{"compound": "Y5Sb4Te", "space_group": "I4/mmm", "method": "r²SCAN+rVV10", "states at the Fermi level [per eV per atom]": 0.20}